DFT results

1. monoclinic NiPtGeSi(1 1 1̄) (space group P2₁/m), NM calculation: r²SCAN electron work function 4.78 eV
2. W (100)–1L-ZrSe₂ interface: r2SCAN+rVV10 unrelaxed W_sep 2.318 J/m2, height of the monolayer above the substrate surface 2.057 Å, WF of the contact 4.257 eV, ΔE_vac on adding the sheet 0.796 eV
3. Th₂N₂Te (102) deposited on orthorhombic CsPbBr₃ (010): r2SCAN+rVV10 W_sep 0.951 J/m2, d_min (film–substrate) 2.30 Å, interface dipole potential -1.57 eV
4. hexagonal GdCuO₂ (space group P6₃/mmc): GGA-PBEsol cell volume per atom 15.7 Å3/atom
5. triclinic In₄Ga₂As₃Sb₃ (space group P1): r²SCAN unit-cell parameter a 4.365 Å, lattice parameter b 8.773 Å, unit-cell parameter c 9.791 Å
6. Na2Sr3PuO6 (space group C2/m): r²SCAN cell volume per atom 15.5 Å3/atom
7. tetragonal Ta₂NbSi₂ (space group P4/mbm): HISS theoretical band-gap energy 0.00 eV
8. tetragonal SrNiIn₆ (space group P4/mmm): r²SCAN D(E_F) 0.34 per eV per atom
9. monoclinic Tm₂S₃ (space group P2₁/m): r²SCAN electron effective mass along b 0.39 m0, electron effective mass in a direction tilted 3 degrees from the perpendicular to the ab plane 0.90 m0, electron effective mass in a direction tilted 3 degrees from the a axis 1.9 m0
10. a-O₆₆.₆₇Te₃₃.₃₃, interstitial nitrogen, arithmetic mean over sites, Fermi level at E_V, with respect to molecular N₂: r²SCAN (remark: the same calculation in HSE06 failed its lab check; a learned potential made the glass) E_form for charge state +1 1.64 eV, E_form for charge state 0 2.95 eV, E_form for charge state -1 4.31 eV, E_form for charge state -2 6.37 eV, E_form for charge state -3 7.10 eV
11. tetragonal CaSiAs₂(1 0 2) (space group I4̄2d): r²SCAN (remark: perhaps lowered by a distortion) surface energy per unit area 0.63 J/m2
12. orthorhombic ordered InP₀.₆Sb₀.₄ (space group Imm2), +3% isotropic strain within the (001) plane: GGA-PBEsol strain energy 10.96 meV/atom, average of the two in-plane principal stresses (tension taken as positive) 1.980 GPa
13. Mg₀.₉₃₈Cr₀.₀₆₂O (space group Fm3̄m), randomly mixed alloy: r²SCAN ΔE_f -2.88 eV per atom
14. monoclinic K₂LaUS₄ (space group P2/m): r2SCAN+rVV10 ΔE_f -1.99 eV per atom
15. cubic ZnBe₃Se₄ (space group P4̄3m), antisite zinc on the selenium sublattice: DD-RSH-CAM (-/2-) level relative to the valence band maximum 3.93 eV, (-/2-) level's depth below the conduction band minimum 0.06 eV
16. orthorhombic BaNb₂O₆ (space group C222₁), oxygen 1s core state, reference: IrO2, in space group 136: r²SCAN binding energy E_B (E_VBM = 0) 527.59 eV, binding energy shift ΔE_B -2.41 eV, core-level shift in the initial-state approximation -3.60 eV, final-state contribution to the core-level shift 1.19 eV
17. cubic Mg₂YAg (space group F4̄3m): HSE (remark: doubtful: it includes the strain energy of another functional's geometry) ΔE_f -0.20 eV per atom
18. half-Heusler TiNiGe (space group F4̄3m): r²SCAN elastic constant C11 268 GPa, elastic constant C12 106 GPa, elastic constant C44 104 GPa
19. monoclinic CdP₂O₆ (space group C2/c), at T = 300 K: r²SCAN median group velocity of heat-carrying phonons 2.2 km s⁻¹
20. Sr2Pt (space group P-62m): r²SCAN Drude plasma energy ħΩ_p 1.59 eV, rms Fermi velocity ⟨v_F²⟩^(1/2) 4.03 ×10⁵ m/s, product of electrical resistivity ρ and carrier mean free path λ 82.3 ×10⁻¹⁶ Ω m², minimum plasma energy ħω_p 1.53 eV, maximum plasma frequency 1.62 eV, product of bulk resistivity and mean free path (ρ_0λ) along the optimal axis 81.0 ×10⁻¹⁶ Ω m²
21. 2H-AgCoO₂ (space group P6₃/mmc), p-type transport: r2SCAN+U + spin-orbit coupling highest power factor normalised by the relaxation time at 300 K 43 ×10¹⁰ W/(m K² s), highest power factor normalised by the relaxation time at 600 K 68 ×10¹⁰ W/(m K² s), highest power factor normalised by the relaxation time at 900 K 82 ×10¹⁰ W/(m K² s)
22. KCr5S8 (space group C2/m): r²SCAN separation of the two highest valence bands in the VBM spin channel 0.27 eV
23. trigonal BaSrGa₂Si₂ (space group P3̄m1): r²SCAN superconducting energy gap 1.4 meV, relative spread of the superconducting gap 32 %, London penetration depth λ_L 87 nm, ξ 34 nm, phonon-enhanced Sommerfeld coefficient 13 mJ/(K² mol of formula units), spin-summed Fermi-level DOS 0.37 per eV per atom
24. tetragonal Ca₂PdCu₄Ga₃ (space group P4̄m2): r²SCAN interband contribution to ε_2 at 0.5 eV 88, interband contribution to ε_2 at 0.75 eV 51, interband contribution to ε_2 at 1 eV 33, interband contribution to ε_2 at 1.25 eV 24, interband contribution to ε_2 at 1.5 eV 16, interband contribution to ε_2 at 2 eV 8.4